DFT results

CuIn$_3$P$_2$Te$_2$ (P$\bar{4}$m2), conduction electrons
functional: HSE06 with spin–orbit coupling
Seebeck coefficient (1e+18 cm⁻³ doping, 900 K): -332 uV/K
Seebeck coefficient (1e+19 cm⁻³ doping, 900 K): -177 uV/K
Seebeck coefficient (1e+20 cm⁻³ doping, 900 K): -120 uV/K

Ba$_3$In$_2$P$_4$ (C2/c), hole transport
functional: r²SCAN with spin–orbit coupling
Seebeck coefficient (1e+18 cm⁻³ doping, 900 K): 630 uV/K
Seebeck coefficient (1e+19 cm⁻³ doping, 900 K): 434 uV/K
Seebeck coefficient (1e+20 cm⁻³ doping, 900 K): 247 uV/K
Seebeck coefficient (1e+21 cm⁻³ doping, 900 K): 109 uV/K

hexalithium disilicate (Li$_6$Si$_2$O$_7$) (P$\bar{4}$2$_1$m), hole transport
functional: r²SCAN with spin–orbit coupling
remark: The holes are so heavy that they may hop rather than move in bands, which the calculation assumes
Seebeck coefficient (1e+18 cm⁻³ doping, 900 K): 885 uV/K
Seebeck coefficient (1e+19 cm⁻³ doping, 900 K): 686 uV/K
Seebeck coefficient (1e+20 cm⁻³ doping, 900 K): 488 uV/K
Seebeck coefficient (1e+21 cm⁻³ doping, 900 K): 290 uV/K

In$_2$TeSe$_4$ (I4/m), conduction electrons
functional: r²SCAN with spin–orbit coupling
Seebeck coefficient (1e+18 cm⁻³ doping, 900 K): -597 uV/K
Seebeck coefficient (1e+19 cm⁻³ doping, 900 K): -400 uV/K
Seebeck coefficient (1e+20 cm⁻³ doping, 900 K): -217 uV/K
Seebeck coefficient (1e+21 cm⁻³ doping, 900 K): -103 uV/K

calcium metatantalate (CaTa$_2$O$_6$) (C2/m), hole transport
functional: r²SCAN with spin–orbit coupling
Seebeck coefficient (1e+18 cm⁻³ doping, 900 K): 840 uV/K
Seebeck coefficient (1e+19 cm⁻³ doping, 900 K): 641 uV/K
Seebeck coefficient (1e+20 cm⁻³ doping, 900 K): 444 uV/K
Seebeck coefficient (1e+21 cm⁻³ doping, 900 K): 252 uV/K

CdZnS$_2$ (Pmc2$_1$), conduction electrons
functional: HSE06 with spin–orbit coupling
Seebeck coefficient (1e+18 cm⁻³ doping, 900 K): -426 uV/K
Seebeck coefficient (1e+19 cm⁻³ doping, 900 K): -234 uV/K
Seebeck coefficient (1e+20 cm⁻³ doping, 900 K): -84 uV/K

TaNiP2 (Pnma), electrons
functional: r²SCAN with spin–orbit coupling
remark: The undoped crystal's own electrons and holes change the coefficient by 10 μV/K or more up to 10²¹ per cm³ at 300 K, up to 10²¹ at 600 K and up to 10²¹ at 900 K, and the second set's often at heavier doping and lower temperature too. Those values, of which some even have their sign reversed, hang on the overlap, and on giving electrons and holes the same relaxation time. r2SCAN can close a real gap
Seebeck coefficient (1e+20 cm⁻³ doping, 900 K): 4 uV/K
Seebeck coefficient (1e+21 cm⁻³ doping, 900 K): 1 uV/K

dolomite-type CaSn(BO$_3$)$_2$, hole transport
functional: r²SCAN with spin–orbit coupling
Seebeck coefficient (1e+18 cm⁻³ doping, 900 K): 870 uV/K
Seebeck coefficient (1e+19 cm⁻³ doping, 900 K): 671 uV/K
Seebeck coefficient (1e+20 cm⁻³ doping, 900 K): 473 uV/K
Seebeck coefficient (1e+21 cm⁻³ doping, 900 K): 275 uV/K